[DFT (r2SCAN)] Mg2Ag8Zn in Imm2: energy above hull = 72 meV/atom, cohesive energy = 2.57 eV/atom, states at Fermi level = 0.31 per eV per atom, unenhanced Sommerfeld coefficient = 8.0 mJ/(mol K²), density = 8.34 g/cm³